neodymium orthoferrite (FeNdO₃) was studied in r2SCAN, where its volume of the conventional unit cell equals 237.4 Å³ and its number of formula units Z equals 4.

ZnCdCl₄ (#12) was studied in PET-OMat-S+D3(BJ) (machine-learned potential), where its volume of the conventional unit cell equals 279.0 Å³ and its number of atoms in the cell equals 12.

Within r2SCAN, SrNi3 (R-3m) is found to have a volume of the conventional unit cell (hexagonal axes) of 554.0 Å³ and a number of formula units Z of 9.

LaMg₄ (#87) was studied in vdW-DF-C09, where its volume of the conventional unit cell equals 257.3 Å³, its number of formula units Z equals 2 and its volume per atom equals 25.73 Å³.

hcp Y (#194) was studied in MEAM (force field), where its volume of the conventional unit cell equals 66.35 Å³ and its number of atoms in the cell equals 2.

Within r2SCAN, antifluorite Mg₂C is found to have a volume of the conventional unit cell (12 atoms) of 159.4 Å³.

Sn₂Rh₃La (#74) was studied in r2SCAN, where its volume of the conventional unit cell equals 484.1 Å³ and its number of formula units Z equals 4.

SbS8Cl3 (P-1) was studied in r2SCAN+rVV10, where its volume of the conventional unit cell (Z = 2) equals 629.0 Å³.

Within HSE06, Pb4CdTe5 (C2/m) is found to have a volume of the conventional unit cell of 663.8 Å³ and a number of atoms in the cell of 20.

Nb3Ni2 (I4/mmm) was studied in PBEsol, where its volume of the conventional unit cell equals 145.7 Å³, its number of formula units Z equals 2 and its volume per atom equals 14.57 Å³.

Cs2MgI4 (I4/mmm) was studied in PBEsol, where its volume of the conventional unit cell equals 625.1 Å³, its number of atoms in the cell equals 14 and its volume per atom equals 44.65 Å³.

Within PET-OMat-S (machine-learned potential), Hf3FeIr2 (P4/mmm) is found to have a volume of the conventional unit cell of 102.2 Å³, a number of formula units Z of 1 and a volume per atom of 17.03 Å³.

Within r2SCAN, Tc₄ZrLu (#186) is found to have a volume of the conventional unit cell of 207.6 Å³ and a number of formula units Z of 2.

CdAu₂O₄ (#88) was studied in MACE-MPA-0 (machine-learned potential), where its volume of the conventional unit cell (Z = 4) equals 376.2 Å³.

CaNaBr₅ (#62) was studied in HSEsol, where its volume of the conventional unit cell (Z = 4) equals 949.2 Å³.

CuGaMoO5 (P4/nmm) was studied in r2SCAN, where its volume of the conventional unit cell (16 atoms) equals 227.4 Å³ and its volume per atom equals 14.21 Å³.

Within r2SCAN, Al₄P₃Sb (#38) is found to have a volume of the conventional unit cell (16 atoms) of 360.6 Å³.

Hg₄SSe₃ (#6) was studied in r2SCAN-L, where its volume of the conventional unit cell equals 236.4 Å³, its number of formula units Z equals 1 and its volume per atom equals 29.55 Å³.

Zr₂S (#194) was studied in r2SCAN-L, where its volume of the conventional unit cell (Z = 2) equals 122.5 Å³.

Within HSE06+D3, C10H10O4Te2 (P-1) is found to have a volume of the conventional unit cell (26 atoms) of 300.6 Å³.

Within PET-OMat-S (machine-learned potential), AlGa₂Sb₃ (#9) is found to have a volume of the conventional unit cell (24 atoms) of 722.2 Å³.

2H-TaLiS₂ (#194) was studied in optB88-vdW, where its volume of the conventional unit cell equals 126.5 Å³ and its number of formula units Z equals 2.

GaIn₃P₂As₂ (#8) was studied in PET-MAD-S 1.6 (machine-learned potential), where its volume of the conventional unit cell equals 408.9 Å³, its number of formula units Z equals 2 and its volume per atom equals 25.55 Å³.

Within r2SCAN+rVV10, Hf3Te2S2Br4 (P2/m) is found to have a volume of the conventional unit cell of 318.0 Å³ and a number of formula units Z of 1.

In₇Y (#225) was studied in r2SCAN, where its volume of the conventional unit cell equals 824.0 Å³ and its number of atoms in the cell equals 32.

ZrSc₄O (#15) was studied in r2SCAN, where its volume of the conventional unit cell equals 477.4 Å³, its number of atoms in the cell equals 24 and its volume per atom equals 19.89 Å³.

Within PET-OMat-S (machine-learned potential), NiPt₂Co₆ (#12) is found to have a volume of the conventional unit cell (Z = 2) of 216.4 Å³.

Zn₃PbSSe₃ (#156) was studied in PET-OMAD-S (machine-learned potential), where its volume of the conventional unit cell (Z = 1) equals 196.3 Å³ and its volume per atom equals 24.53 Å³.

NaAcSbH (P-6m2) was studied in SevenNet-l3i5+D3(BJ) (machine-learned potential), where its volume of the conventional unit cell equals 90.05 Å³, its number of formula units Z equals 1 and its volume per atom equals 22.51 Å³.

Within HSE06+D3(BJ), VNbTa₂S₈ (#25) (remark: doubtful: the cell isn't fully relaxed) is found to have a volume of the conventional unit cell (12 atoms) of 217.1 Å³ and a volume per atom of 18.09 Å³.

Ta2Hf2C3 (C2/m) was studied in SevenNet-l3i5 (machine-learned potential), where its volume of the conventional unit cell (Z = 2) equals 186.4 Å³ and its volume per atom equals 13.32 Å³.

Within r2SCAN+rVV10, PtSrBaO₃ (#12) is found to have a volume of the conventional unit cell of 389.0 Å³ and a number of formula units Z of 4.